First-principles data

rhombohedral NiAlPSe in R3m
functional: TPSS
density of states within about 0.2 eV of the Fermi level: 0.826 states/eV per atom
mean Fermi velocity: 3.845 10⁵ m/s